Computed values

| Compound | Symmetry | Functional | E(VB) − E(VB−1) in the spin channel of the valence-band maximum [eV] |
|---|---|---|---|
| SnPaSe3 | P2_1/m, no. 11 | r2SCAN+rVV10 | 0.00 |
| KAgVBr6 | C2 | r2SCAN+U+rVV10 | 0.03 |
| nickel(II) stannate (NiSnO3) | R-3, no. 148 | r2SCAN+U | 0.00 |
| Fe2EuCl8 | P2/c, no. 13 | r2SCAN+U+rVV10 | 0.00 |
| Ru2CoBa3O9 | Cmcm, no. 63 | r2SCAN+U | 0.00 |
| VNiAsO6 | P-31c, no. 163 | r2SCAN+U | 0.02 |
| ZrVO4 | C2/m | r2SCAN+U | 0.00 |
| Hg2Co2O2(SO4)2·H2O | Pbcm | r2SCAN+U | 0.00 |
| Ra3Mn2O8 | R-3m | r2SCAN+U | 0.06 |
| NiAl2O4 | Cm | r2SCAN+U | 0.08 |
| RhY2SrO6 | P2_1/c, no. 14 | DFT-r2SCAN | 0.00 |
| MnZn4S5 | Cm, no. 8 | DFT-r2SCAN | 0.01 |